SrLa2PtO6 (space group P21/c); DFT (r2SCAN); elastic tensor component C46: 7.1 GPa
tetragonal BaFe2As2 (space group I4/mmm); DFT (r2SCAN); vib. free energy (50 K): 28 meV atom⁻¹; vib. free energy (100 K): 23 meV atom⁻¹; vib. free energy (200 K): 2 meV atom⁻¹; vib. free energy (298 K): -31 meV atom⁻¹; vib. free energy (600 K): -174 meV atom⁻¹; vib. free energy (1000 K): -423 meV atom⁻¹
tetragonal ordered HgTe0.75S0.25 (space group P-4m2); r2SCAN+rVV10; Re ε_r at 633 nm wavelength: 10; optical dielectric constant (imaginary part, 633 nm): 10
Ag3VSe4 (space group P-43m); hybrid DFT (HSE06); theoretical E_g: 1.57 eV
orthorhombic HfV2O6 (space group Pmn2_1); r2SCAN+U; B_0: 223 GPa
orthorhombic NaSrNbVO6 (space group Fdd2); DFT-PBEsol; ρ: 5.03 g cm⁻³; E_compound − E_competing phases: 32 meV atom⁻¹; density of states at the Fermi level: 0.19 per eV per atom
orthorhombic La4Ga6O15 (space group Ima2); DFT (r2SCAN); B_0: 130 GPa
3R beta-CuCNS (space group R3m), Ge substituting for N, 1 in 13; DFT (r2SCAN); unit-cell parameter a: 3.784 Å; unit-cell edge length c: 16.57 Å; average distance from the dopant site to its nearest neighbor: 1.708 Å; change in cell volume per atom: 0.983 %
Sc5RhAu4 (space group P4/mmm); MS0; D(E) averaged from about 0.2 eV below to about 0.2 eV above E_F: 0.592 states/eV per atom
monoclinic Sr3Au4Al2 (space group C2/m); DFT (r2SCAN); G-modulus: 18.3 GPa; Young's modulus E: 49.0 GPa; Poisson coefficient: 0.34; ρ: 8.17 g cm⁻³; bulk modulus (K): 50.7 GPa; universal anisotropy: 0.81
Tm6Mn23 (space group Fm-3m); DFT (r2SCAN); Tm 5d electron count per atom (filled states): 2.3; thulium 5d band centre (filled states only, Fermi level at zero): -2.05 eV; Mn 3d electron count per atom (filled states): 5.6; manganese 3d band centre (filled states only, Fermi level at zero): -3.05 eV
La4Pt3Au (space group Pmm2), neutral La vacancy (next to 4 Au and 3 Pt), 32-atom cell; DFT (r2SCAN); average outward displacement of the defect's nearest neighbors: 0.085 Å; displacement d_max of the most displaced host atom: 0.373 Å
orthorhombic YNiLi (space group Pmma); DFT-PBEsol; lowest zone-centre optic mode frequency (negative when imaginary): -53.72 cm^-1
C (space group Fd-3m), P on C's site next to interstitial C; DFT (r2SCAN) (remark: P_C–C_i(0) is lower with its parts further apart; the host may rearrange around P_C–C_i(-1)); metastable trap level E_t − E_v (0/−): 1.64 eV
monoclinic Na2CaP2S6·8H2O (space group C2/c), O vacancy, site 8f at 0.18 0.17 0.82; DD-RSH-CAM; trap level E_t − E_v (2+/0): 1.90 eV; trap depth E_c − E_t (2+/0): 4.11 eV
monoclinic Ba2Cu (space group C2/m); r2SCAN+rVV10; ρ: 4.30 g cm⁻³
Cs2S2O3·H2O (space group C2/m); DFT (r2SCAN); theoretical smallest direct gap: 4.72 eV
Rb4TlF5 (space group I4); DFT-PBEsol; formation energy from the elements: -2.46 eV atom⁻¹
sodalite-type Ca4Al6O12Te; DFT (r2SCAN); Kurtz–Perry effective second-harmonic generation coefficient d_KP: 0.67 pm/V; largest nonlinear optical coefficient d with fundamental and second harmonic polarised in the same direction: 0.92 pm/V; RI: 1.697; Miller's delta: 0.101 pm/V
orthorhombic Ti3NiIr2In2Ga (space group Amm2); DFT (r2SCAN); mean Ti Bader volume: 10.2 Å3; mean Ni Bader volume: 14.6 Å3; mean Ir Bader volume: 23.3 Å3; mean In Bader volume: 18.3 Å3; mean Ga Bader volume: 14.3 Å3
tetragonal SrLu2H8 (space group P4/mmm); SOGGA; formation energy from the elements: -0.37 eV atom⁻¹
AlTi3N2 MAX phase; DFT (r2SCAN); N NQCC (absolute value): 0.087 MHz; highest-frequency N NQR line: 0.065 MHz
orthorhombic MgAlB14 (space group Imma); DFT (r2SCAN); Im ε_inter at ħω = 0.5 eV: 11; Im ε_inter at ħω = 0.75 eV: 5.8; Im ε_inter at ħω = 1 eV: 5.0; Im ε_inter at ħω = 1.25 eV: 4.8; Im ε_inter at ħω = 1.5 eV: 3.4; Im ε_inter at ħω = 2 eV: 2.4
triclinic LiPTeO5 (space group P-1); DFT (r2SCAN); O 2p electron count per atom (filled states): 5.0; DOS-weighted average of E − E_VBM over occupied O 2p states: -3.15 eV
rhombohedral Ta2AlC (space group R-3m); DFT (r2SCAN); theoretical E_g: 0.00 eV; vs expt.: Ta2AlC (211 MAX phase, P63/mmc): band gap = 0 eV (a metal, no gap)
monoclinic Co5O8 (space group C2); r2SCAN+U; slope of ln(magnetic moment) vs. ln(volume): 1.00; bulk modulus (K): 167 GPa
trigonal CdMnPuO6 (space group P-31c); r2SCAN+U; volume: 12.6 Å3/atom
hexagonal NiO2 (space group P6_3mc), at 300 K; r2SCAN+U+rVV10; 50% thermal conductivity accumulation frequency: 165 cm^-1; 90% thermal conductivity accumulation frequency: 318 cm^-1
hexagonal Co3InSn2(20-21) slab (space group P6/mmm); DFT-PBEsol; work function: 4.53 eV
RhPdZnAl (space group P4mm); DFT (r2SCAN); unit-cell parameter a: 3.021 Å; unit-cell edge length c: 5.957 Å; ρ: 9.213 g cm⁻³; avg. NN distance r_NN: 2.582 Å; shortest bond length from Zn to its first coordination sphere: 2.611 Å; distance from zinc to the furthest atom in its first coordination sphere: 3.073 Å
orthorhombic Zn2Ni11O13(011) slab (space group Immm), half a plane of Ni termination above O, Ni, O, Zn, O, Ni, O, Ni, O, Ni, O and Ni; r2SCAN+U; site-projected magnetic moment of the outermost Ni atoms: 1.52 Bohr magnetons
CrP2Se6 (space group R3); DFT (r2SCAN); magnetization M: 0.22 μB/atom